DFT results

orthorhombic AgMg2Ca [Cmcm] | DFT (r2SCAN) | real part of the relative permittivity at 633 nm: -11 | imaginary relative permittivity (2nk) at 633 nm: 11
tetragonal Rh3Ta2Mg [P4/mmm] | DFT (r2SCAN) | real part of the relative permittivity at 633 nm: -0.47 | imaginary relative permittivity (2nk) at 633 nm: 23
tetragonal AlAgPd2 [P4/mmm] | DFT (r2SCAN) | real part of the relative permittivity at 633 nm: -9.7 | imaginary relative permittivity (2nk) at 633 nm: 9.5
rhombohedral GaNiMgSr [R3m] | DFT (r2SCAN) | real part of the relative permittivity at 633 nm: -1.9 | imaginary relative permittivity (2nk) at 633 nm: 9.4
MgZr3N4 [I4/mmm] | DFT (r2SCAN) | real part of the relative permittivity at 633 nm: -4.6 | imaginary relative permittivity (2nk) at 633 nm: 5.8
tetragonal Pd4Ca2GeAs3 [P-4m2] | DFT (r2SCAN) | real part of the relative permittivity at 633 nm: -8.8 | imaginary relative permittivity (2nk) at 633 nm: 9.6
hexagonal GaCo4La [P-6m2] | DFT (r2SCAN) | real part of the relative permittivity at 633 nm: -5.1 | imaginary relative permittivity (2nk) at 633 nm: 18
SrZnGa [C2/m] | DFT (r2SCAN) | real part of the relative permittivity at 633 nm: 2.0 | imaginary relative permittivity (2nk) at 633 nm: 24
RhIrGe4 [C2/c] | DFT (r2SCAN) | real part of the relative permittivity at 633 nm: -8.5 | imaginary relative permittivity (2nk) at 633 nm: 15
monoclinic Y4Te2SeS [P2/m] | r2SCAN+rVV10 | real part of the relative permittivity at 633 nm: -2.2 | imaginary relative permittivity (2nk) at 633 nm: 11
orthorhombic Sn2Sr3Si2 [Immm] | DFT (r2SCAN) | real part of the relative permittivity at 633 nm: 7.2 | imaginary relative permittivity (2nk) at 633 nm: 6.1
ScSbSe [P4/nmm] | DFT (r2SCAN) | real part of the relative permittivity at 633 nm: 3.6 | imaginary relative permittivity (2nk) at 633 nm: 11
tetragonal Ru3CoCa2Si4 [P-4m2] | DFT (r2SCAN) | real part of the relative permittivity at 633 nm: 2.7 | imaginary relative permittivity (2nk) at 633 nm: 15
monoclinic Cu2Pd8Te [C2/m] | DFT (r2SCAN) | real part of the relative permittivity at 633 nm: -8.9 | imaginary relative permittivity (2nk) at 633 nm: 21
orthorhombic Al2ZnPdIr2Zr3 [Amm2] | DFT (r2SCAN) | real part of the relative permittivity at 633 nm: 4.2 | imaginary relative permittivity (2nk) at 633 nm: 27
cubic IrRuHfSc [F-43m] | DFT (r2SCAN) | real part of the relative permittivity at 633 nm: -1.9 | imaginary relative permittivity (2nk) at 633 nm: 16
tetragonal RhNi2Cr [P4/mmm] | DFT (r2SCAN) | real part of the relative permittivity at 633 nm: -1.3 | imaginary relative permittivity (2nk) at 633 nm: 47
monoclinic Nb2TiHfC4 [P2/m] | DFT (r2SCAN) | real part of the relative permittivity at 633 nm: 5.0 | imaginary relative permittivity (2nk) at 633 nm: 7.5
monoclinic GaCaBaGeN [P21/m] | DFT (r2SCAN) | real part of the relative permittivity at 633 nm: 11 | imaginary relative permittivity (2nk) at 633 nm: 8.4
Ca3Cu2In4 [C2/m] | DFT (r2SCAN) | real part of the relative permittivity at 633 nm: -12 | imaginary relative permittivity (2nk) at 633 nm: 21
hexagonal CoMnSi [P-62m] | DFT (r2SCAN) | real part of the relative permittivity at 633 nm: 12 | imaginary relative permittivity (2nk) at 633 nm: 25
cubic PtCoMnTi [F-43m] | DFT (r2SCAN) | real part of the relative permittivity at 633 nm: 19 | imaginary relative permittivity (2nk) at 633 nm: 30
tetragonal CuYPO [P4/nmm] | DFT (r2SCAN) | real part of the relative permittivity at 633 nm: 7.1 | imaginary relative permittivity (2nk) at 633 nm: 2.6
orthorhombic Al3Ni4Y2 [Cmce] | DFT (r2SCAN) | real part of the relative permittivity at 633 nm: -4.2 | imaginary relative permittivity (2nk) at 633 nm: 20